- Al₄GaN₂P₃ [#119], -0.8% biaxial strain in the (001) plane: PBEsol (remark: without LO-TO splitting) highest Γ-point phonon frequency 586 cm^-1